DFT results

With VASP (PBEsol with hybrid band edges), we obtain for ZnTe grown in a hydrogen ambient (10^0 bar, 930 °C, anion share 0.75) with P at a doping level of 10^17.25 cm⁻³ and given a post-growth anneal at 400 °C (remark: in holes, at the solubility limit) a log10 of the maximum achievable doping in cm⁻³ of 18.78. With r2SCAN+rVV10, we obtain for trigonal Sn3Se2S4 [P-3m1] a theoretical band-gap energy of 0.84 eV. With PBE, from the optical spectrum, we obtain for orthorhombic Zr4PdZn [Cmmm] (wavelength: 633, thickness: 10) a Drude plasma frequency of 3.11 eV. With r2SCAN, we obtain for tetragonal Ba4I3ClF4 [P4mm] a density of 5.08 g/cm3, a formation energy ΔEcp relative to the most competing phases of 15 meV per atom and a cohesive energy per atom of 4.69 eV atom⁻¹.